DFT results

With DFT (PBEsol), we obtain for AlCuPd$_{2}$ (P4/mmm, No. 123) a cell volume V of 53.60 Å³, a number of atoms in the cell of 4 and a volume per atom of 13.40 Å³.
With PET-OMat-S (machine-learned potential), we obtain for As$_{2}$In$_{3}$Sb (P3m1, No. 156) a cell volume V (6 atoms) of 191.6 Å³.
With r2SCAN+rVV10, we obtain for Co2MnTe3 (P21/m) a cell volume V of 273.1 Å³, a number of atoms in the cell of 12 and a volume per atom of 22.76 Å³.
With DFT (r2SCAN), we obtain for Au$_{3}$Ca$_{2}$In (R-3m, No. 166) a cell volume V (hexagonal axes) of 398.2 Å³, a number of formula units Z of 3 and a volume per atom of 22.12 Å³.